First-principles data

Compound; Space group; Case; Functional; Result; measured
Ag2CoPdF6; P-1, triclinic; -; hybrid DFT (HSE06); calculated minimum vertical gap between the valence and conduction bands 2.92 eV; -
Zr4Al2S; C2/m, monoclinic; -; DFT (r2SCAN); "450 nm reflectance 47 %; 550 nm reflectance 49 %; 633 nm reflectance 51 %; 650 nm reflectance 51 %"; -
BaAgBiS3; P21/m, monoclinic; -; r2SCAN+rVV10; "square root of the per-axis mean-square displacement (MSD) of Ag at 0 K 0.050 angstrom; square root of the per-axis mean-square displacement (MSD) of Ba at 0 K 0.041 angstrom; square root of the per-axis mean-square displacement (MSD) of Bi at 0 K 0.037 angstrom; square root of the per-axis mean-square displacement (MSD) of S at 0 K 0.056 angstrom"; -
tetragonal SrCuO2; -; absolute temperature 600 K; DFT (r2SCAN); "median mean free path Λ of thermal energy carriers 5.9 nm; median group velocity of heat-carrying phonons 3.0 km/s; median τ_ph (heat carriers) 2.2 ps"; -
TiBr2; P-3m1, trigonal; -; r2SCAN+U+rVV10; "energy above the ground-state hull 0.0 meV atom⁻¹; D_calc 4.23 g/cc"; density = 4.66 g/cm³ (CdI2 type, X-ray diffraction)
Y2Ru12Si7; P-6, hexagonal; -; DFT (r2SCAN); worst-axis resistivity scaling figure of merit ρ_0 × λ 44.0 ×10⁻¹⁶ Ω m²; -
Sb2(SO4)3; R-3; -; DFT (r2SCAN); "phonon cutoff frequency 1276 cm^-1; frequency of the highest longitudinal optical (LO) mode at the Γ point 1275 cm^-1"; -
CsCuSe; Cmcm, orthorhombic; -; DFT (r2SCAN); conduction-band effective mass 0.38 m0; -
Au2PdAl; P4/mmm, tetragonal; -; DFT (r2SCAN); calculated VBM–CBM gap 0.00 eV; -
K2Ga(CO3)(PO4); P21/m, monoclinic; -; DFT (r2SCAN); formation enthalpy -2.12 eV atom⁻¹; -
Ti2MnFe3; P63/mmc, hexagonal; neutral iron vacancy, Fe-rich growth conditions; DFT (r2SCAN); energy of formation 2.33 eV; -
K2NaLuP2; Ibam, orthorhombic; -; r2SCAN+rVV10; occupied P 3p band center relative to the valence band maximum -1.14 eV; -
TlHf21Sb13N15; R3, rhombohedral; -; DFT (r2SCAN); atomic volume 19.8 Å³ per atom; -
Cd7MgS7Se; R3m; -; DFT (r2SCAN); "D_calc 4.532 g/cc; avg. NN distance r_NN 2.534 angstrom; cell parameter a 4.166 angstrom; c-axis lattice parameter 81.51 angstrom; mean distance between the magnesium site and the 4 closest atoms 2.525 angstrom"; -
YBiO3; Pnma, orthorhombic; absolute temperature 300 K; DFT (r2SCAN); "median mean free path Λ of thermal energy carriers 32 nm; median group velocity of heat-carrying phonons 2.2 km/s; median τ_ph (heat carriers) 15 ps"; -
BaCaMgP2; Cmc21, orthorhombic; holes; HSE06 + spin-orbit coupling; "peak relaxation-time-normalized power factor at 300 K 4.5 ×10¹⁰ W/(m K² s); peak relaxation-time-normalized power factor at 600 K 13 ×10¹⁰ W/(m K² s); peak relaxation-time-normalized power factor at 900 K 23 ×10¹⁰ W/(m K² s)"; -
F-43m CdTe(111)A on Imm2 SrSi6N8(010), fit 3; -; -; r2SCAN+rVV10 with HSE06 band edges; "VBO (CdTe relative to SrSi6N8) 0.867 eV; CBO (CdTe relative to SrSi6N8) -2.28 eV"; -
stannite Cu2FeSnS4; -; absolute temperature 300 K; DFT (r2SCAN); "κ_lat (a axis) 8.7 W/m·K; lattice thermal conductivity along the b axis 8.7 W/m·K; c-axis phonon thermal conductivity k_ph 8.8 W/m·K"; -
LaCo2Ga9; P6/mmm, hexagonal; -; DFT-PBEsol; "D_calc 7.37 g/cc; energy relative to the most stable decomposition products 37 meV atom⁻¹; D(E_F) 0.35 per eV per atom"; -
PtPd3P; C2/m; +2% biaxial strain in the (001) plane, other dimensions held; hybrid DFT (HSE06); calculated VBM–CBM gap 0.00 eV; -
Ga3AlN4; Pm, monoclinic; -; an estimate of the branch point (r2SCAN+rVV10); E_BP − E_VBM 2.10 eV; -
Cs4H2BrCl; P2/m, monoclinic; -; hybrid DFT (HSE06); calculated VBM–CBM gap 4.07 eV; -
CuBe6AlSe8; P-42m, tetragonal; temperature: 300; DFT (r2SCAN); "c-axis κ_lat at 300 K from first-principles Boltzmann transport (r²SCAN) 17.12 W/m·K; lattice thermal conductivity enhancement on isotopic purification at 300 K (r2SCAN) 11.2 %"; -
ScAl3; R-3m, rhombohedral; -; DFT (r2SCAN); ρ(300 K) 14.4 micro-ohm cm; -